Simulation summary

Formula	Symmetry	Theory	ΔE(VB1–VB2) [eV]
C9H7BN10	P-1	r2SCAN+rVV10	0.01
C4H10NO5P	P-1	r2SCAN+rVV10	0.00
Cs3Rb3MgF8	R-3m	r2SCAN	0.00
HgCoNpO6	P-31c	r2SCAN+U	0.00
C12H12Cu2O4S4	P21/c	r2SCAN+rVV10	0.00
CLYB	R-3m	r2SCAN+rVV10	0.01
palladium sulfate	P42/m	r2SCAN	0.00
C10H11NO2	P21	r2SCAN+rVV10	0.00
K3Ba2PaO6	C2/m	r2SCAN	0.00
Mg2PdO4	Cmmm	r2SCAN	0.40
CsCdAsO4	R-3	r2SCAN	0.05
Ba2LuPaO6	Fm-3m	r2SCAN	0.00
Mg3AlSb3	Pnma	r2SCAN	0.04
SrPbAc2O6	R3	r2SCAN	0.06
C18H28N2O2	P-1	r2SCAN+rVV10	0.78
Cs2AgClF8	Immm	r2SCAN	0.64
LiTl(NO3)2	C2/c	r2SCAN	0.05
LiSr3BiO6	C2/c	r2SCAN	0.03
BaZnCl4	Pbcn	r2SCAN+rVV10	0.00
yttrium selenite	P-1	r2SCAN	0.05
CuAu-ordered InGaP2	P-4m2	r2SCAN	0.00
RbGa3Br8	C2/m	r2SCAN+rVV10	0.42
Li2Ba2BiP	P-6m2	r2SCAN+rVV10	0.00
Ba2YInTe5	Cmc21	r2SCAN+rVV10	0.00